Compound, Symmetry, Method, Result
CaAgGa2Ge, I4mm, r²SCAN-L, unit cell volume (10 atoms) 204.4 Å³
tetragonal HfMnSr₂O₆, "I4/m, tetragonal", r²SCAN, unit cell volume 244.8 Å³; number of atoms in the cell 20
NaYS2, R-3m, HSEsol, cell volume (hexagonal axes) 265.1 Å³; number of formula units Z 3
orthorhombic TiWO₄, "Cmmm, orthorhombic", optB88-vdW, unit cell volume (Z = 2) 131.5 Å³